crystal	symmetry	theory	remark	result
B$_{4}$AsPN$_{2}$	P$\bar{4}$2m, no. 111	PET-OMAD-S (machine-learned potential)	-	conventional cell volume (8 atoms) 72.48 Å³
NaAlGe	P4/nmm, no. 129	PBEsol	-	unit cell volume 126.2 Å³; number of atoms in the cell 6; volume per atom 21.03 Å³
ZrHfSiO$_{6}$	P2, no. 3	PBEsol	-	unit-cell volume (9 atoms) 185.6 Å³
C$_{7}$H$_{10}$NO$_{6}$P	P$\bar{1}$, no. 2	r2SCAN+rVV10	-	unit-cell volume 447.5 Å³; number of formula units Z 2; volume per atom 8.950 Å³
NiCu4	I4/mmm	r2SCAN	-	cell volume 111.9 Å³; number of atoms in the cell 10
LiH$_{3}$N$_{3}$C$_{3}$Se$_{3}$Cl	R3m, no. 160	HSE06+D3	-	volume of the conventional unit cell (hexagonal axes, 42 atoms) 760.5 Å³; volume per atom 18.11 Å³
GaAl$_{2}$As$_{3}$	I$\bar{4}$m2, no. 119	r2SCAN	-	unit-cell volume (Z = 2) 274.0 Å³; volume per atom 22.84 Å³
Ni6RuCu	P4/mmm	r2SCAN	-	unit cell volume (Z = 1) 89.20 Å³
wurtzite cadmium(II) sulfide	-	LDA	-	volume of the unit cell 97.72 Å³; number of atoms in the cell 4; volume per atom 24.43 Å³
Li$_{6}$OTe$_{2}$	Fm$\bar{3}$m, no. 225	LAK	doubtful: the cell isn't fully relaxed	unit cell volume 642.0 Å³; number of formula units Z 4
InGa$_{4}$P$_{4}$Sb	Imm2, no. 44	PET-MAD-S 1.6+D3(BJ) (machine-learned potential)	-	volume of the unit cell 446.1 Å³; number of formula units Z 2
BaLa$_{2}$O$_{2}$	I4/mmm, no. 139	HISS	-	cell volume V (10 atoms) 348.0 Å³
LiCuNi$_{3}$O$_{8}$	R$\bar{3}$m, no. 166	r2SCAN+U	-	conventional cell volume (hexagonal axes, Z = 3) 398.2 Å³; volume per atom 10.21 Å³
Zn$_{2}$C	Fm$\bar{3}$m, no. 225	PBEsol	-	cell volume (12 atoms) 134.8 Å³
SnZr$_{3}$	I4/mmm, no. 139	PBEsol	-	cell volume 174.0 Å³; number of atoms in the cell 8; volume per atom 21.75 Å³
AuSn$_{2}$SiAs$_{3}$	P1, no. 1	r2SCAN+rVV10	-	unit cell volume 1607 Å³; number of formula units Z 10; volume per atom 22.96 Å³
PdTi$_{2}$O$_{6}$	Cmmm, no. 65	r2SCANh	-	volume of the unit cell (Z = 4) 373.0 Å³
L12 SnPt3	Pm-3m	PBE	-	volume of the unit cell 66.83 Å³; number of atoms in the cell 4
Ba$_{3}$CrS$_{5}$	P6$_{3}$/mcm, no. 193	PBE	-	unit-cell volume 450.4 Å³; number of formula units Z 2
Y$_{8}$InAl$_{2}$	Immm, no. 71	r2SCAN	-	conventional cell volume 628.1 Å³; number of formula units Z 2
BeZnS2	Pmn21	HSE06	-	unit cell volume 135.3 Å³; number of formula units Z 2
IrTeSe	Cm, no. 8	r2SCAN	-	volume of the conventional unit cell (18 atoms) 393.8 Å³
Zr$_{4}$C$_{3}$O$_{2}$	R$\bar{3}$m, no. 166	r2SCAN	-	unit-cell volume (hexagonal axes, 27 atoms) 338.9 Å³; volume per atom 12.55 Å³
ThPt$_{2}$Si$_{2}$	P4/nmm, no. 129	r2SCAN	-	unit cell volume 179.2 Å³; number of atoms in the cell 10